DFT results

Q: What does r2SCAN give for pyrite-type GeN₂?
A: The unit-cell volume is 102.7 Å³ and the number of atoms in the cell is 12.

Q: What does MS-PBEl give for SrLaPt₂P₂ (space group P3̄m1, No. 164)?
A: The unit-cell volume is 130.0 Å³, the number of atoms in the cell is 6 and the volume per atom is 21.67 Å³.